We ran r²SCAN on Cs2GeClBr5 in I4mm and found that its computed minimum vertical band gap is 1.310 eV.

When the LaAgSeTe (11-20) surface in R-3m (slab thickness = 9.5 Å) is calculated with HSE06, the computed minimum vertical band gap is 2.369 eV.

When Al2NP in P3m1 (+1% biaxial strain in the (0001) plane, other dimensions held) is calculated with HSE06, the computed minimum vertical band gap is 0.722 eV.

When ordered PbS0.375Se0.125Te0.5 in R-3m is calculated with HSE06, the computed minimum vertical band gap is 1.016 eV and the mh* (harmonic average over directions) is 0.136 m_e.

When rhombohedral LaAlO3 in R-3c (+0.8% uniaxial strain along [0001]) is calculated with rSCAN, the computed minimum vertical band gap is 4.439 eV. As measured, unstrained LaAlO3 (perovskite, R-3c) has a band gap of 5.6 eV.

We ran LDA (VWN) on W2MoSe6 in P-6m2 and found that its computed minimum vertical band gap is 1.273 eV.

When ordered Rb0.5K0.5TlBr0.5Cl1.5 in Pm is calculated with LDA, the computed minimum vertical band gap is 3.247 eV.

We ran LDA on GeTeS4 in P2/m (constrained to the SnTeS4 lattice) (remark: doubtful: the gap is so narrow that the bands may be crossed or inverted) and found that its computed minimum vertical band gap is 0.476 eV.

When C6H3Br3 in C2/c is calculated with M06-2X, the computed minimum vertical band gap is 6.924 eV.

We ran HSEsol+SOC on the (100) surface of BiSO in I4/mmm (3.9 Å film) and found that its computed minimum vertical band gap is 2.270 eV.

We ran HSE06 on ZrSiO4 in I-4 (constrained to the TiSiO4 lattice) and found that its computed minimum vertical band gap is 6.665 eV.

When the ZnGeN2 (110) surface in I-42d (slab thickness = 9.6 Å) is calculated with HSE06, the computed minimum vertical band gap is 2.758 eV. Experiment gives bulk ZnGeN2 (Pna21) a band gap of 3.4 eV (photoluminescence).

We ran HSE06 on wurtzite Si0.5Ge0.5 in P63mc ([11-20]–[0001] shear strain: +2.4%) and found that its computed minimum vertical band gap is 1.035 eV, its strain energy is 1.956 meV per atom and its shear stress τ is 1.222 GPa.

When C4I4S3 in P-1 is calculated with DD-RSH-CAM, the computed minimum vertical band gap is 1.906 eV.

We ran PBEsol on Ta3Mn3Ir3Al2Tl in Imm2 ((001) in-plane biaxial strain of -0.75%) (remark: doubtful: the gap is so narrow that the bands may be crossed or inverted) and found that its computed minimum vertical band gap is 0.147 eV.

We ran RS-DDH on CoI3 in C2/m and found that its computed minimum vertical band gap is 1.438 eV.